Simulation summary

PoTe2 (P-3m1) | HSE06+D3 (remark: without spin-orbit coupling) | calculated energy band gap 0.47 eV